DFT results

Formula	Symmetry	Method	Field gradient Vzz (Rh) [×10²¹ V/m²]	Field gradient's asymmetry (Rh)
Ba8Rh2Au	C2/m	r2SCAN+rVV10	4.37	0.54